Calculated properties

YInO3 [Pnma]; r2SCAN+D3(BJ); unit cell volume (20 atoms): 256.2 Å³